Calculated properties

F6 Re1 Zn1 in No. 148 by DFT-HSE06 => cell volume V (hexagonal axes, Z = 3) 338.7 Å³, volume per atom 14.11 Å³